Simulation summary

Calculations on V5Mo4Pd [P4/mmm] with r2SCAN yield an interband ε2 at 3 eV of 23 and an interband ε2 at 5 eV of 14.